MS-PBEl predicts that Fe2NiAlC (P4/mmm, no. 123) has a unit-cell volume of 52.40 Å³ and a number of formula units Z of 1.
GGA-PBE predicts that titanium (P6/mmm, no. 191) has a unit-cell volume of 51.73 Å³, a number of atoms in the cell of 3 and a volume per atom of 17.24 Å³.
GGA-PBEsol predicts that cupric sulfide (R-3m, no. 166) has a unit-cell volume (hexagonal axes, Z = 6) of 199.8 Å³ and a volume per atom of 16.65 Å³.
GGA-PBE predicts that Ru3CoSi6 (P-4c2, no. 116) has a unit-cell volume of 272.4 Å³, a number of atoms in the cell of 20 and a volume per atom of 13.62 Å³.
GGA-PBEsol predicts that VF2 (Fm-3m) has a unit-cell volume (Z = 4) of 131.8 Å³.
GGA-PBEsol predicts that Co2PtNi (I4/mmm) has a unit-cell volume (8 atoms) of 93.72 Å³.
r2SCAN meta-GGA gives BaLa2MnN5 (I4/mcm, no. 140) a unit-cell volume (Z = 4) of 556.2 Å³.
r2SCAN+rVV10 predicts that americium(II) bromide (Pnma, no. 62) has a unit-cell volume of 388.7 Å³ and a number of formula units Z of 4.
GGA-PBEsol gives Co2SnGe2 (P-3m1, no. 164) a unit-cell volume of 75.08 Å³, a number of atoms in the cell of 5 and a volume per atom of 15.02 Å³.
PET-OMat-S (machine-learned potential) predicts that BaRh2In (P63/mmc, no. 194) has a unit-cell volume of 214.3 Å³ and a number of atoms in the cell of 8.
r2SCAN meta-GGA predicts that Li3Y7Ge2S8 (P1, no. 1) has a unit-cell volume of 442.0 Å³ and a number of atoms in the cell of 20.
r2SCAN meta-GGA predicts that La3CuN3 (P4/mmm) has a unit-cell volume of 124.1 Å³ and a number of formula units Z of 1.
TPSS predicts that GaBSb2 (R3m, no. 160) has a unit-cell volume (hexagonal axes) of 283.5 Å³, a number of formula units Z of 3 and a volume per atom of 23.63 Å³.
GGA-PBE predicts that Ba2LaTaO6 (P4/mmm) has a unit-cell volume (Z = 1) of 170.1 Å³.
r2SCAN meta-GGA gives Al (Fm-3m) a unit-cell volume (4 atoms) of 63.64 Å³.
r2SCAN meta-GGA gives lutetium digermanate (C2/m, no. 12) a unit-cell volume (Z = 2) of 298.5 Å³.
GGA-PBEsol gives α-aluminium hydride a unit-cell volume (hexagonal axes, 24 atoms) of 192.4 Å³ and a volume per atom of 8.016 Å³.
r2SCAN+rVV10 gives BaCaMgAs2 (Cmc21, no. 36) a unit-cell volume of 559.0 Å³ and a number of formula units Z of 4.
GGA-PBEsol gives CdAlAsSe (R3m) a unit-cell volume (hexagonal axes, Z = 3) of 302.1 Å³ and a volume per atom of 25.18 Å³.
r2SCAN meta-GGA gives CoPd2Au6Zn9 (P-31m) a unit-cell volume (18 atoms) of 268.0 Å³.
DFT-LDA gives rhombohedral elemental antimony (R-3m, no. 166) a unit-cell volume (hexagonal axes) of 176.4 Å³ and a number of atoms in the cell of 6.
Stillinger-Weber (force field) predicts that Zn5S4Se (R3m, no. 160) has a unit-cell volume (hexagonal axes) of 613.1 Å³, a number of formula units Z of 3 and a volume per atom of 20.44 Å³.
r2SCAN+rVV10+SOC predicts that SrBi2S4 (R-3m, no. 166) has a unit-cell volume (hexagonal axes) of 556.0 Å³ and a number of atoms in the cell of 21.
PET-OMat-S (machine-learned potential) predicts that Ni4PtAl5 (P4/mmm, no. 123) has a unit-cell volume of 125.6 Å³ and a number of formula units Z of 1.
GGA-PBE predicts that HfSi2N4 (I-42d) has a unit-cell volume of 297.7 Å³ and a number of atoms in the cell of 28.
r2SCAN+rVV10 predicts that In3B3N4P2 (P3m1, no. 156) has a unit-cell volume of 153.7 Å³ and a number of formula units Z of 1.
vdW-DF2 gives V4NO (I41md) a unit-cell volume (24 atoms) of 274.8 Å³.
MACE-MPA-0 (machine-learned potential) gives CdTiO3 (Pnma) a unit-cell volume of 227.1 Å³ and a number of atoms in the cell of 20.
GGA-PBEsol gives InAlPAs (P3m1, no. 156) a unit-cell volume (4 atoms) of 96.28 Å³.
r2SCAN meta-GGA predicts that SrNi2Zn2 (I4/mmm, no. 139) has a unit-cell volume (Z = 2) of 173.6 Å³ and a volume per atom of 17.36 Å³.
PET-OMat-S (machine-learned potential) gives Ir2Rh4Al3Cd3 (Pmmm, no. 47) a unit-cell volume (Z = 1) of 183.2 Å³.
HSE06 hybrid DFT gives Lu5In3 (P63/mcm) a unit-cell volume of 440.0 Å³ and a number of atoms in the cell of 16.